DFT results

## Fe2Pt in Cmmm
vdW-DF2 results
formation enthalpy: -0.09 eV atom⁻¹

## non-crystalline Zr17.9Bi14.3Ti3.6O64.3
r²SCAN+rVV10 results
remark: a learned potential made the glass
k_min(300 K) in the Cahill-Pohl model: 0.78 W/(m·K)
Cahill-Pohl minimum thermal conductivity at high temperature: 0.85 W/(m·K)
P-wave velocity VP: 4.31 km s⁻¹
shear wave speed: 2.28 km s⁻¹

## Mg2TiGeN4 in Pmn21
r²SCAN results
Vzz(Mg): -1.03 ×10²¹ V/m²
quadrupole asymmetry parameter for magnesium: 0.46
magnitude of CQ(Mg): 4.96 MHz
max. NQR freq. (Mg): 1.43 MHz
Vzz(Ti): 3.73 ×10²¹ V/m²
quadrupole asymmetry parameter for titanium: 0.78

## AlCu3 in P63/mmc, hexagonal
r²SCAN results
wavelength of the dip in R(λ): 430 nm
dip reflectance: 33 %

## InN6Sc5 in P4/mmm, tetragonal
LDA results
remark: doubtful: it includes the strain energy of another functional's geometry
formation enthalpy: -2.15 eV atom⁻¹

## AlGeTe in R-3m
optB86b-vdW results
density: 4.43 g cm⁻³
decomposition energy (negative if stable): -29 meV atom⁻¹

## Ta2Co2InSb in I-42d
r²SCAN results
bulk elastic modulus: 177 GPa

## CrF6Ra2 in Cmce, orthorhombic
r²SCAN+U results
electron effective mass mn* (density of states): 6.4 m_0
300 K effective density of conduction-band states NC: 4e+20 cm^-3
ΔE to next CB (same spin): 0.00 eV
energy separation to the opposite-spin conduction band minimum: 0.15 eV
hole mass: 8.4 m_0
hole DOS effective mass: 8.2 m_0

## AlKTe2 in I4/mcm, tetragonal, holes in the valence band
r²SCAN + spin-orbit coupling results
S (900 K, doping 1e+18 cm⁻³): 713 μV/K
S (900 K, doping 1e+19 cm⁻³): 515 μV/K
S (900 K, doping 1e+20 cm⁻³): 318 μV/K
S (900 K, doping 1e+21 cm⁻³): 128 μV/K

## As2BaCrPd in I-4m2, tetragonal
r²SCAN results
formation enthalpy: -0.81 eV atom⁻¹

## Ag2GeTe3 in Cc, monoclinic
r²SCAN+rVV10 results
shortest Ge–Te bond length: 2.57 Å
shortest Ag–Te bond length: 2.72 Å

## AgCu2O4 in C2/c, F substituting for O, 1 in 16
SevenNet-0 (machine-learned potential) results
substitutional energy: -1.51 eV

## BBaFO3Zn in P-6, hexagonal, Zn vacancy
r²SCAN with HSE06 band edges results
300 K emission peak width (FWHM) for capture of a CBM electron by the -1 charge state: 0.84 eV

## Li4O5W in P-1, triclinic, W-site Nb
r²SCAN with HSE06 band edges results
no. of unpaired electrons for defect charge +2: 1
no. of unpaired electrons for defect charge +1: 0.00
no. of unpaired electrons for defect charge 0: 1
no. of unpaired electrons for defect charge -1: 0.00

## Cd2Mg2STe5Zn2 in C2, monoclinic
SevenNet-0 (machine-learned potential) results
minimum optical phonon frequency ω_min at the Γ point (imaginary modes negative): 37.94 1/cm

## Cd3HgSTe3 in P3m1, trigonal, -1% axial strain in the [11-20] direction
SOGGA11-X results
calculated smallest direct gap: 2.071 eV
strain energy: 0.498 meV atom⁻¹
uniaxial stress (+ tensile, − compressive): -0.446 GPa

## galena (PbS) in Fm-3m, cubic, neutral S vacancy, S-rich growth conditions
r²SCAN+rVV10 results
E_form: 2.47 eV

## SrU2S6 in P-31m
r²SCAN+rVV10 results
energy above the hull (EAH): 72 meV atom⁻¹
atomization energy per atom: 5.32 eV atom⁻¹
density: 5.00 g cm⁻³
formation enthalpy with spin-orbit coupling: -1.746 eV atom⁻¹

## CuITe2 in P21/c, monoclinic
r²SCAN+rVV10 results
electron occupation of the 5p subshell per iodine atom: 5.4
occupied I 5p band centre relative to the VBM: -2.45 eV

## La2Pd6As in R-3m
r²SCAN results
modulus of rigidity (G): 31.1 GPa
Young's modulus: 85.9 GPa
Poisson's ratio: 0.38
density: 9.57 g cm⁻³
bulk modulus: 120 GPa
universal anisotropy index A^U: 0.03

## Co3Ni6S8 in Imm2, orthorhombic
r²SCAN results
plasma energy: 2.26 eV
√⟨v_F²⟩: 2.13 ×10⁵ m/s
ρ0λ product: 22.9 ×10⁻¹⁶ Ω m²
minimum unscreened plasma frequency: 2.15 eV
maximum plasma energy ħω_p: 2.33 eV
electrical resistivity times electron mean free path (ρ·λ) for transport along the best axis: 21.8 ×10⁻¹⁶ Ω m²

## Y3Ni3Al8 in C2/m
r²SCAN results
CIE L*: 78
CIELAB a* (+ red, − green): 2
CIELAB b* (+ yellow, − blue): 1
CIELAB chroma C*: 2

## Ag2Ba2Se5Th in C2/m, monoclinic
r²SCAN+rVV10 results
phonon cutoff frequency: 206 1/cm
maximum ωLO(Γ): 206 1/cm
mean vibrational frequency: 108 1/cm
θD (from mean phonon frequency): 208 K
max. phononic bandgap width: 0 1/cm
vibrational zero-point energy: 20.2 meV atom⁻¹

## Ba2O16Zr7 in R-3, rhombohedral, Ba antisite on the Zr site, 18f site at (0.0, 0.37, 0.88)
r²SCAN with HSE06 band edges results
remark: further charges may be stable
zero-phonon line energy E_ZPL for capture of an electron by the defect with charge -1: 3.85 eV
lattice relaxation energy for electron capture by the -1 charge state: 1.43 eV
average phonon energy for electron capture in charge state -1: 56 meV
Huang–Rhys factor (lower bound) for electron capture in the -1 charge state: 25.5
classical activation energy for non-radiative electron capture by a centre of charge -1: 1.01 eV
luminescence band maximum for radiative capture of an electron by the defect with charge -1: 2.41 eV